MgCoMnF6 [C2/m, no. 12] was studied in r2SCAN+U, where its formation energy from the elements equals -3.05 eV per atom. Ca3Ag2Al7 [R-3m, no. 166] was studied in r2SCAN, where its crystal density equals 3.60 g/cm3, its energy relative to competing phases equals -15 meV/atom, its atomisation energy per atom equals 3.43 eV per atom and its electronic density of states at the Fermi level N(EF) equals 0.38 per eV per atom.